## Mg3Ag2Al4 intermetallic in C2/m
r²SCAN results
silver electric field gradient (Vzz): 2.64 ×10²¹ V/m²
η of the EFG at Ag: 0.71